Simulation summary

Pr2(HPO3)3·H2O (P2_1/c), point defect O_i, in equilibrium with the host's decomposition products / r²SCAN with HSE06 band edges / formation energy at the VBM for charge state +2 3.63 eV / formation energy at the VBM for charge state +1 3.63 eV / formation energy at the VBM for charge state 0 4.74 eV / formation energy at the VBM for charge state -1 7.80 eV / formation energy at the VBM for charge state -2 11.86 eV
hexagonal tungsten bronze-type aluminium fluoride, point defect Mg_Al, under growth conditions most conducive to the defect, on the 4a site at (0, 0, 0) / r²SCAN with HSE06 band edges (remark: further charges may be stable) / formation energy at the VBM for charge state 0 1.03 eV / formation energy at the VBM for charge state -1 4.31 eV